Simulation summary

| Crystal | Space group | Functional | Total magnetic moment [μB per formula unit] |
|---|---|---|---|
| LiTaO2 | R3m, No. 160 | DFT-r2SCAN | 0.00 |